1. D019 Ni3In (0001) surface, d_slab = 6.2 Å: hybrid DFT (HSE06) density of states N(E) averaged over approximately E_F ± 0.2 eV 0.236 states/eV per atom, maximum atom-resolved spin moment 0.821 Bohr magnetons
2. orthorhombic vanadium monotelluride (VTe) (space group Cmcm, no. 63), under uniaxial strain of -1.2% in the [100] direction: WC net magnetic moment μ 0.00 μ_B/atom
3. InBi (space group P63mc): r2SCAN+rVV10 elastic tensor component C11 61.5 GPa, elastic tensor component C12 30.8 GPa, elastic tensor component C13 21.5 GPa, elastic tensor component C33 73.8 GPa, elastic tensor component C44 13.3 GPa
4. monoclinic MgGe2O5 (space group C2/c, no. 15), hole carriers: HSE06+SOC thermopower S with 1e+18 carriers/cm³ at 900 K 830 μV K⁻¹, thermopower S with 1e+19 carriers/cm³ at 900 K 631 μV K⁻¹, thermopower S with 1e+20 carriers/cm³ at 900 K 433 μV K⁻¹, thermopower S with 1e+21 carriers/cm³ at 900 K 237 μV K⁻¹
5. monoclinic Y2V3Ge4 (space group P21/c, no. 14): DFT (r2SCAN) Y 4d PDOS at E_F (states/eV/Y atom) 0.35, V 3d PDOS at E_F (states/eV/V atom) 0.70, Ge 4s PDOS at E_F (states/eV/Ge atom) 0.006, Ge 4p PDOS at E_F (states/eV/Ge atom) 0.11
6. trigonal KTlCr2O8 (space group P-3, no. 147): DFT (r2SCAN) NN Cr–O separation 1.60 angstrom, NN Tl–O separation 2.22 angstrom, NN K–O separation 3.02 angstrom
7. tetragonal Mg5Ag4Zn (space group P4/mmm, no. 123): DFT (r2SCAN) ΔE_f -0.18 eV atom⁻¹
8. LaIrAs (space group P63/mmc): DFT (r2SCAN) average volume of lanthanum atoms by Bader partitioning 20.9 Å^3, average volume of iridium atoms by Bader partitioning 24.8 Å^3, average volume of arsenic atoms by Bader partitioning 20.9 Å^3